DFT results

Calculations on Y<sub>3</sub>CuGeSe<sub>7</sub> (P6<sub>3</sub>) with r²SCAN yield an effective mass of electrons in the (001) plane of 0.71 m_0 and a m<sub>e</sub>*[001] of 0.34 m_0.